DFT results

| crystal | symmetry | method | result |
|---|---|---|---|
| monoclinic ZnMnGe₂O₆ | P2₁/c | r2SCAN+U | E above hull 22 meV per atom; crystallographic density Dx 4.92 g/cm3 |
| orthorhombic Mg₂Ag₄Ga₅ | Immm | DFT-r2SCAN | bare plasma frequency ωpl 5.75 eV; r.m.s. Fermi speed 8.64 ×10⁵ m/s; product of resistivity and mean free path 14.0 ×10⁻¹⁶ Ω m²; minimum plasma frequency 5.20 eV; maximum plasma frequency 6.45 eV; product of resistivity and electron mean free path along the most favourable axis 11.7 ×10⁻¹⁶ Ω m² |